Computed values

Task: estimate the DFT-PBEsol result for indium germanate [P4₃2₁2, No. 96].
Answer: ΔH_f -1.65 eV per atom

Task: estimate the r²SCAN+rVV10 result for Ba₃TeO₄Br₂ [Amm2, No. 38].
Answer: ΔH_f -2.48 eV per atom